DFT results

At the DFT-r2SCAN level, Mg3Pd4Zn4 (space group I4/mmm) shows an absorption of a small sphere in water (400 to 700 nm) of 31 μm²/μm³ and an absorption of a small sphere in water (700 to 1350 nm) of 2.0 μm²/μm³.
According to DFT-r2SCAN, MgAu3Zn4 (space group Immm) has an absorption of a small sphere in water (400 to 700 nm) of 12 μm²/μm³ and an absorption of a small sphere in water (700 to 1350 nm) of 1.9 μm²/μm³.
According to DFT-r2SCAN, Ti2ReOs (space group Fm-3m) has an absorption of a small sphere in water (400 to 700 nm) of 8.0 μm²/μm³ and an absorption of a small sphere in water (700 to 1350 nm) of 6.1 μm²/μm³.
According to DFT-r2SCAN, ordered Hf0.5Ti0.5As (space group P-6m2) has an absorption of a small sphere in water (400 to 700 nm) of 16 μm²/μm³ and an absorption of a small sphere in water (700 to 1350 nm) of 5.6 μm²/μm³.
According to DFT-r2SCAN, Cu7Ag (space group P4/mmm) has an absorption of a small sphere in water (400 to 700 nm) of 29 μm²/μm³ and an absorption of a small sphere in water (700 to 1350 nm) of 1.0 μm²/μm³.
At the DFT-r2SCAN level, Sc4SnC2Bi (space group P-6m2) shows an absorption of a small sphere in water (400 to 700 nm) of 17 μm²/μm³ and an absorption of a small sphere in water (700 to 1350 nm) of 5.2 μm²/μm³.
According to DFT-r2SCAN, YAg2Sn2 (space group I4/mmm) has an absorption of a small sphere in water (400 to 700 nm) of 17 μm²/μm³ and an absorption of a small sphere in water (700 to 1350 nm) of 6.0 μm²/μm³.
At the DFT-r2SCAN level, WMn4Ru (space group F-43m) shows an absorption of a small sphere in water (400 to 700 nm) of 8.8 μm²/μm³ and an absorption of a small sphere in water (700 to 1350 nm) of 2.5 μm²/μm³.
At the DFT-r2SCAN level, LaCuGe (space group P-6m2) shows an absorption of a small sphere in water (400 to 700 nm) of 16 μm²/μm³ and an absorption of a small sphere in water (700 to 1350 nm) of 6.0 μm²/μm³.
At the DFT-r2SCAN level, Rh6InGa5 (space group Cmmm) shows an absorption of a small sphere in water (400 to 700 nm) of 15 μm²/μm³ and an absorption of a small sphere in water (700 to 1350 nm) of 7.7 μm²/μm³.
At the r2SCAN+rVV10 level, La3SnSb2 (space group Immm) shows an absorption of a small sphere in water (400 to 700 nm) of 15 μm²/μm³ and an absorption of a small sphere in water (700 to 1350 nm) of 10 μm²/μm³.
At the DFT-r2SCAN level, La5Ir2Ge (space group I4/mcm) shows an absorption of a small sphere in water (400 to 700 nm) of 15 μm²/μm³ and an absorption of a small sphere in water (700 to 1350 nm) of 5.6 μm²/μm³.
According to r2SCAN+rVV10, SrZnBi2 (space group I4/mmm) has an absorption of a small sphere in water (400 to 700 nm) of 9.5 μm²/μm³ and an absorption of a small sphere in water (700 to 1350 nm) of 9.2 μm²/μm³.
At the DFT-r2SCAN level, Zr2TiAg (space group P4/mmm) shows an absorption of a small sphere in water (400 to 700 nm) of 15 μm²/μm³ and an absorption of a small sphere in water (700 to 1350 nm) of 2.9 μm²/μm³.
At the DFT-r2SCAN level, Ti3Cu4In2 (space group P-3m1) shows an absorption of a small sphere in water (400 to 700 nm) of 14 μm²/μm³ and an absorption of a small sphere in water (700 to 1350 nm) of 5.1 μm²/μm³.
At the DFT-r2SCAN level, Nb4CoSi (space group P4/mcc) shows an absorption of a small sphere in water (400 to 700 nm) of 10 μm²/μm³ and an absorption of a small sphere in water (700 to 1350 nm) of 3.6 μm²/μm³.